Crystal & Space group & Case & Functional & Mean-field Néel temperature by linear response [K] \\
\hline
Sr3FeSbO7 & I4mm & - & r²SCAN linear response, mean field & 769 \\
tetragonal RbFeO$_2$ & I$\bar{4}$2d & transition: Néel & r²SCAN linear response, mean field & 1664 \\
Fe2VSi & Fm-3m & transition: Néel & r²SCAN linear response, mean field & 482 \\
CaOs2O6 & P-31m & transition: Néel & r²SCAN linear response, mean field & 788 \\